{"compound": "NbBi", "space_group": "Pmma", "method": "r²SCAN+rVV10", "plasma frequency [eV]": 3.74, "vF,rms [×10⁵ m/s]": 4.85, "ρ0 × λ [×10⁻¹⁶ Ω m²]": 18.5, "ħω_p,min [eV]": 2.84, "maximum plasma frequency [eV]": 4.32, "resistivity–mean free path product along the best axis [×10⁻¹⁶ Ω m²]": 15.3}
{"compound": "MgCd3Te3S", "space_group": "Cm, monoclinic", "method": "HSEsol", "B0 [GPa]": 47}
{"compound": "Tl3USe4", "space_group": "P2/c", "method": "r²SCAN+rVV10", "Tl 6s PDOS per atom integrated over occupied states": 1.9, "occupied Tl 6s band centre relative to the VBM [eV]": -4.30, "Tl 6p PDOS per atom integrated over occupied states": 1.0, "U 6d PDOS per atom integrated over occupied states": 2.6, "U 5f PDOS per atom integrated over occupied states": 2.8, "occupied U 5f band centre relative to the VBM [eV]": -0.92}
{"compound": "wurtzite aluminium antimonide", "method": "HSE06 with spin–orbit coupling", "intrinsic Seebeck coefficient along the a axis at 900 K [μV/K]": -340, "c-axis Seebeck coefficient αc (undoped, T = 900 K) [μV/K]": -215}
{"compound": "Nb3VN4", "space_group": "P3m1, trigonal", "system": "(11-20) surface plane, t_film = 6.2 Å", "method": "hybrid DFT (HSE06)", "theoretical VBM–CBM gap [eV]": 0.47}
{"compound": "calcium difluoride", "space_group": "Fm-3m, cubic", "system": "under uniaxial strain of +1% in the [111] direction, other dimensions fixed", "method": "HSE06+BSE", "binding energy of the first direct exciton [eV]": 1.337, "energy of the first bright exciton [eV]": 8.196, "RI at 589 nm (incl. excitons)": 1.569, "measured": "unstrained CaF2 (Fm-3m): exciton binding energy = 1 eV (single crystal, from exciton peak to conduction band bottom, spectra accuracy about 0.6 eV, X-ray emission/quantum yield spectra), refractive index = 1.4338 (polycrystal, at 589 nm, 297 K, hot-pressed, 99.998% dense, spectrometer)"}
{"compound": "Ba4CaSe5", "space_group": "R-3m, rhombohedral", "system": "absolute temperature 300 K", "method": "r²SCAN+rVV10", "lattice thermal conductivity along the a axis within a single 100 nm grain [W m-1 K-1]": 3.0, "lattice contribution to the thermal conductivity along b within one grain of size 100 nm [W m-1 K-1]": 3.0, "κL along c in a single 100 nm grain [W m-1 K-1]": 2.3}
{"compound": "AlTa4Te8", "space_group": "F-43m", "method": "r²SCAN+rVV10", "average partial charge on aluminum by Bader partitioning [e]": 1.94, "average partial charge on tantalum by Bader partitioning [e]": 1.20, "average partial charge on tellurium by Bader partitioning [e]": -0.84}
{"compound": "Pd2Se3", "space_group": "Cmcm, orthorhombic", "method": "r²SCAN+rVV10", "average partial charge on palladium by Bader partitioning [e]": 0.17, "average partial charge on selenium by Bader partitioning [e]": -0.11}
{"compound": "La5Y6Sc", "space_group": "C2/m", "method": "DFT (r2SCAN)", "d ln μ/d ln V of the magnetic moment μ": 2.38, "B [GPa]": 30.6}
{"compound": "Rb2HfS3", "space_group": "Cmcm, orthorhombic", "method": "r²SCAN+rVV10", "electric field gradient (EFG) Vzz at rubidium nuclei [×10²¹ V/m²]": -3.37, "EFG asymmetry parameter η at the Rb site": 0.81, "absolute value of eQV_zz/h at the rubidium nucleus [MHz]": 10.9, "highest ν_NQR(Rb) [MHz]": 6.00, "electric field gradient (EFG) Vzz at hafnium nuclei [×10²¹ V/m²]": 8.83, "EFG asymmetry parameter η at the Hf site": 0.66}
{"compound": "Ca3Ni2In7", "space_group": "Cmmm", "method": "DFT (r2SCAN)", "width of the hyperbolic region [eV]": 0.00, "average interband ε₂ between 800 and 2500 nm": 47}
{"compound": "dipotassium peroxide", "space_group": "Cmce, orthorhombic", "method": "DFT (r2SCAN)", "K/μ": 2.27, "longitudinal wave speed cL [km s⁻¹]": 4.93, "shear-wave speed cs [km s⁻¹]": 2.60, "mean acoustic wave velocity [km s⁻¹]": 2.91, "Debye characteristic temperature [K]": 325, "κL,min [W m-1 K-1]": 0.80}
{"compound": "Cs2Pb(SeO3)2", "space_group": "R-3m, rhombohedral", "method": "DFT (r2SCAN)", "electric field gradient (EFG) Vzz at selenium nuclei [×10²¹ V/m²]": -33.6, "EFG asymmetry parameter η at the Se site": 0.00, "electric field gradient (EFG) Vzz at oxygen nuclei [×10²¹ V/m²]": 13.4, "EFG asymmetry parameter η at the O site": 0.05, "absolute value of eQV_zz/h at the oxygen nucleus [MHz]": 8.30, "highest ν_NQR(O) [MHz]": 2.49}
{"compound": "HfCoGe", "space_group": "Pnma, orthorhombic", "method": "PBEsol+DMFT at 600 K with a fixed double counting", "proportion of states on the magnetic ions at the poorer edge of the DMFT band gap, defined as 0 if the gap is absent or set by a broad band [%]": 0.00, "DMFT average long-lived local moment per Co atom [μ_B]": 0.28}
{"compound": "BaIrAl4", "space_group": "Pmma, orthorhombic", "method": "DFT (r2SCAN)", "C44 [GPa]": 44.7, "C55 [GPa]": 27.8, "C66 [GPa]": 70.2}